First-principles data

Formula; Space group; System; Functional; Result; experiment
IrNb3; Pm-3n, No. 223; -; PBEsol+DMFT; electronic heat capacity coefficient γ 8.224 mJ/(mol K²); -
CuCsS; Cmcm, No. 63; -; r²SCAN+rVV10; "isochoric heat capacity (50 K) 38.4 J/(mol K); isochoric heat capacity (100 K) 54.3 J/(mol K); isochoric heat capacity (200 K) 66.3 J/(mol K); isochoric heat capacity (298 K) 70.5 J/(mol K); isochoric heat capacity (600 K) 73.5 J/(mol K); isochoric heat capacity (1000 K) 74.4 J/(mol K)"; -
AgSbTe; C2/m; -; r²SCAN+rVV10; "energy above hull 50 meV/atom; cohesive energy 2.85 eV/atom; states at Fermi level 0.21 per eV per atom; unenhanced Sommerfeld coefficient 1.50 mJ/(mol K²); density 7.10 g/cm³; formation energy with spin-orbit coupling -0.023 eV/atom"; -
W2GaCuO6; R3, No. 146; +1.6% biaxial strain in the (0001) plane; PBEsol+DMFT; electronic heat capacity coefficient γ 14.22 mJ/(mol K²); -
PbCs4Cl6; R-3c, No. 167; -; r²SCAN+rVV10; "isochoric heat capacity (50 K) 163 J/(mol K); isochoric heat capacity (100 K) 233 J/(mol K); isochoric heat capacity (200 K) 263 J/(mol K); isochoric heat capacity (298 K) 268 J/(mol K); isochoric heat capacity (600 K) 273 J/(mol K); isochoric heat capacity (1000 K) 274 J/(mol K)"; -
a-Se74Sb26; -; -; r²SCAN+rVV10; "vibrational entropy at 300 K 5.41 k_B per atom; zero-point energy 22.3 meV/atom"; -
ThK2TeO6; Fm-3m, No. 225; -; r²SCAN; "vibrational entropy (50 K) 17 J/(mol K); vibrational entropy (100 K) 67 J/(mol K); vibrational entropy (200 K) 163 J/(mol K); vibrational entropy (298 K) 238 J/(mol K); vibrational entropy (600 K) 393 J/(mol K); vibrational entropy (1000 K) 515 J/(mol K)"; -
Nb2Ga3; Fdd2; -; r²SCAN; "energy above hull 40 meV/atom; cohesive energy 4.63 eV/atom; states at Fermi level 0.46 per eV per atom; unenhanced Sommerfeld coefficient 5.35 mJ/(mol K²); density 8.22 g/cm³"; -
Ir3Fe; Pm-3m, No. 221; -; r²SCAN; "heat capacity at constant pressure at 300 K 100.0 J/(mol K); specific heat at 300 K 0.158 J/(g K); electrons part of heat capacity 2.8 J/(mol K)"; -
Ce(HCO2)3; R3m; -; r²SCAN+U; "isochoric heat capacity (50 K) 36 J/(mol K); isochoric heat capacity (100 K) 99 J/(mol K); isochoric heat capacity (200 K) 152 J/(mol K); isochoric heat capacity (298 K) 177 J/(mol K); isochoric heat capacity (600 K) 234 J/(mol K); isochoric heat capacity (1000 K) 274 J/(mol K)"; -
ordered FeTe0.25Se0.75; Amm2, No. 38; -; r²SCAN+rVV10; "isochoric heat capacity (50 K) 15.4 J/(mol K); isochoric heat capacity (100 K) 31.6 J/(mol K); isochoric heat capacity (200 K) 43.6 J/(mol K); isochoric heat capacity (298 K) 46.8 J/(mol K); isochoric heat capacity (600 K) 49.2 J/(mol K); isochoric heat capacity (1000 K) 49.6 J/(mol K)"; -
GaPt3Pd4; C2/m, No. 12; -; r²SCAN; "energy above hull 35 meV/atom; cohesive energy 4.77 eV/atom; states at Fermi level 1.13 per eV per atom; unenhanced Sommerfeld coefficient 21.36 mJ/(mol K²); density 15.04 g/cm³; formation energy with spin-orbit coupling -0.234 eV/atom"; -
Ti2TaN3; P6_3mc, No. 186; on the lattice of TaW2N3; PBEsol+DMFT; electronic heat capacity coefficient γ 26.070 mJ/(mol K²); -
Zn2Au8Si; Cm, No. 8; -; r²SCAN; "energy above hull 43 meV/atom; cohesive energy 3.25 eV/atom; states at Fermi level 0.22 per eV per atom; unenhanced Sommerfeld coefficient 5.6 mJ/(mol K²); density 15.01 g/cm³; formation energy with spin-orbit coupling -0.077 eV/atom"; -
ZnGeTeO6; P312, No. 149; -; r²SCAN; "vibrational entropy (50 K) 8.1 J/(mol K); vibrational entropy (100 K) 35.1 J/(mol K); vibrational entropy (200 K) 95.4 J/(mol K); vibrational entropy (298 K) 151.2 J/(mol K); vibrational entropy (600 K) 280.8 J/(mol K); vibrational entropy (1000 K) 388.8 J/(mol K)"; -
W3MnB4; Pmm2; -; r²SCAN; "energy above hull 5 meV/atom; cohesive energy 6.89 eV/atom; states at Fermi level 0.30 per eV per atom; unenhanced Sommerfeld coefficient 5.68 mJ/(mol K²); density 13.55 g/cm³; formation energy with spin-orbit coupling -0.386 eV/atom"; -
AsSeS; P2_1, No. 4; -; r²SCAN+rVV10; "vibrational entropy (50 K) 24.0 J/(mol K); vibrational entropy (100 K) 49.5 J/(mol K); vibrational entropy (200 K) 88.2 J/(mol K); vibrational entropy (298 K) 114.9 J/(mol K); vibrational entropy (600 K) 165.0 J/(mol K); vibrational entropy (1000 K) 202.8 J/(mol K)"; -
Fe4SrNaAs4; Cmmm, No. 65; -; r²SCAN; "energy above hull 1 meV/atom; cohesive energy 3.77 eV/atom; states at Fermi level 0.45 per eV per atom; unenhanced Sommerfeld coefficient 10.6 mJ/(mol K²); density 5.36 g/cm³"; -
AlTi8; I4/mmm, No. 139; -; r²SCAN; "energy above hull 54 meV/atom; cohesive energy 4.64 eV/atom; states at Fermi level 1.03 per eV per atom; unenhanced Sommerfeld coefficient 21.87 mJ/(mol K²); density 4.42 g/cm³"; -
SrGe5; Imma, No. 74; -; r²SCAN; "energy above hull 163 meV/atom; cohesive energy 3.66 eV/atom; states at Fermi level 0.24 per eV per atom; unenhanced Sommerfeld coefficient 3.42 mJ/(mol K²); density 5.58 g/cm³"; -
Al4CoSc2Ge2; I4/mmm, No. 139; -; r²SCAN; "energy above hull 0.0 meV/atom; cohesive energy 4.50 eV/atom; states at Fermi level 0.22 per eV per atom; unenhanced Sommerfeld coefficient 4.68 mJ/(mol K²); density 4.41 g/cm³"; -
Y4Sb2PSe; P2/m, No. 10; -; r²SCAN+rVV10; "energy above hull 43 meV/atom; cohesive energy 5.35 eV/atom; states at Fermi level 0.23 per eV per atom; unenhanced Sommerfeld coefficient 4.40 mJ/(mol K²); density 5.61 g/cm³; formation energy with spin-orbit coupling -1.695 eV/atom"; -
WC-type molybdenum mononitride (MoN); -; -; GGA-PBEsol; "lowest optical phonon at the zone centre (negative if imaginary) 506.4 cm⁻¹; mean linear thermal expansion coefficient at 300 K 6.758 10⁻⁶/K; thermal expansion coefficient across the c axis at 300 K 5.736 10⁻⁶/K; thermal expansion coefficient along the c axis at 300 K 8.802 10⁻⁶/K; mean Grüneisen parameter at 300 K 2.248; heat capacity at constant pressure at 300 K 41.08 J/(mol K)"; -
Co3Zn2Ge2; R-3m; -; PBEsol+DMFT; electronic heat capacity coefficient γ 17.234 mJ/(mol K²); -
Ru2Ba3O9; R-3c, No. 167; -; r²SCAN; "isochoric heat capacity (50 K) 74 J/(mol K); isochoric heat capacity (100 K) 151 J/(mol K); isochoric heat capacity (200 K) 242 J/(mol K); isochoric heat capacity (298 K) 287 J/(mol K); isochoric heat capacity (600 K) 330 J/(mol K); isochoric heat capacity (1000 K) 342 J/(mol K)"; -
Co2Ni; I41/amd; -; r²SCAN; "energy above hull 17 meV/atom; cohesive energy 4.71 eV/atom; states at Fermi level 0.74 per eV per atom; unenhanced Sommerfeld coefficient 5.22 mJ/(mol K²); density 9.17 g/cm³"; -
K2NiF4-type distrontium ruthenate; -; j: 0.31, double counting: following, bands: pbesol, kelvin: 600; PBEsol+DMFT at 600 K with J = 0.31 eV, paramagnetic; "paramagnet's gap by DMFT 0.0 eV; mass enhancement by DMFT 1.54; electronic heat capacity coefficient γ by DMFT, per formula unit 15.3 mJ/(mol K²); paramagnet's largest lasting local moment along one axis by DMFT 0.55 μB; largest instantaneous local moment along one axis by DMFT 1.583 μB"; Sr2RuO4 (K2NiF4-type, I4/mmm): Sommerfeld coefficient 38.99 mJ/(mol K²) (specific heat)
TlPt5Si; P4/mmm, No. 123; -; r²SCAN; "energy above hull 20 meV/atom; cohesive energy 5.40 eV/atom; states at Fermi level 0.43 per eV per atom; unenhanced Sommerfeld coefficient 7.07 mJ/(mol K²); density 17.63 g/cm³; formation energy with spin-orbit coupling -0.339 eV/atom"; -
RhSrBaO3; C2/m, No. 12; -; r²SCAN; "isochoric heat capacity (50 K) 30.6 J/(mol K); isochoric heat capacity (100 K) 72.0 J/(mol K); isochoric heat capacity (200 K) 113.4 J/(mol K); isochoric heat capacity (298 K) 130.2 J/(mol K); isochoric heat capacity (600 K) 144.0 J/(mol K); isochoric heat capacity (1000 K) 147.6 J/(mol K)"; -
Ti4AlGe7; I-4m2; -; r²SCAN; "energy above hull 9 meV/atom; cohesive energy 4.57 eV/atom; states at Fermi level 0.22 per eV per atom; unenhanced Sommerfeld coefficient 6.2 mJ/(mol K²); density 6.32 g/cm³"; -
AgBa2; C2/m, No. 12; -; r²SCAN; "energy above hull 3 meV/atom; cohesive energy 2.49 eV/atom; states at Fermi level 0.97 per eV per atom; unenhanced Sommerfeld coefficient 6.87 mJ/(mol K²); density 4.57 g/cm³"; -
Ba2Ag3ZnSn4; P-4m2; -; r²SCAN; "energy above hull 16 meV/atom; cohesive energy 3.14 eV/atom; states at Fermi level 0.40 per eV per atom; unenhanced Sommerfeld coefficient 9.5 mJ/(mol K²); density 7.13 g/cm³; formation energy with spin-orbit coupling -0.426 eV/atom"; -